DFT results

r²SCAN+rVV10 gives PtF₄ in No. 13 a Cv (T = 50 K) of 23.5 J/(mol K), a Cv (T = 100 K) of 48.5 J/(mol K), a Cv (T = 200 K) of 81.0 J/(mol K), a Cv (T = 298 K) of 98.5 J/(mol K), a Cv (T = 600 K) of 116.5 J/(mol K) and a Cv (T = 1000 K) of 121.5 J/(mol K). r²SCAN+U gives Ni(NO3)3 in Ima2 an energy above hull (E_hull) of 51 meV per atom, a N(E_F) of 0.13 per eV per atom, a bare electronic specific heat coefficient γ of 3.8 mJ/(mol K²) and a D_calc of 1.97 g cm⁻³. r²SCAN+rVV10 gives Rb₃AgCu₂Cl₈ in No. 164 an energy above hull (E_hull) of 53 meV per atom, an E_coh of 3.15 eV/atom, a N(E_F) of 0.42 per eV per atom, a bare electronic specific heat coefficient γ of 14.0 mJ/(mol K²) and a D_calc of 3.38 g cm⁻³. PBEsol+DMFT gives TiP in No. 225 (on the lattice of ScP) a linear specific heat coefficient γ of 5.550 mJ/(mol K²). DFT-r2SCAN predicts that Yb₂Mn₁₂P₇ in No. 174 has an energy above hull (E_hull) of 0.0 meV per atom, an E_coh of 3.90 eV/atom, a N(E_F) of 0.54 per eV per atom, a bare electronic specific heat coefficient γ of 26.7 mJ/(mol K²), a D_calc of 6.84 g cm⁻³ and a formation energy with SOC of -0.742 eV/atom. Experiment gives Pt0.5Ni0.5 (alloy, disordered fcc, Fm-3m) a Sommerfeld coefficient of 12.81 mJ/(mol K²) (polycrystal, disordered, low-temperature specific heat). PBEsol+DMFT at 600 K with a fixed double counting predicts that L10 NiPt in P4/mmm (double counting: fixed, bands: pbesol, kelvin: 600) has a magnetic-ion character at the poorer band edge in DMFT, set to 0 if gapless or if a wide band determines the gap of 0.00 % and an electronic heat capacity coefficient by DMFT of 13.6 mJ/(mol K²). DFT-r2SCAN gives La₂Ir₂Ga in No. 71 an energy above hull (E_hull) of 40 meV per atom, an E_coh of 5.80 eV/atom, a N(E_F) of 0.65 per eV per atom, a bare electronic specific heat coefficient γ of 7.65 mJ/(mol K²), a D_calc of 10.94 g cm⁻³ and a formation energy with SOC of -0.798 eV/atom. r²SCAN+rVV10 predicts that NaTbSe₂ in No. 166 has a Cv (T = 50 K) of 37.2 J/(mol K), a Cv (T = 100 K) of 73.6 J/(mol K), a Cv (T = 200 K) of 92.0 J/(mol K), a Cv (T = 298 K) of 96.0 J/(mol K), a Cv (T = 600 K) of 98.8 J/(mol K) and a Cv (T = 1000 K) of 99.6 J/(mol K).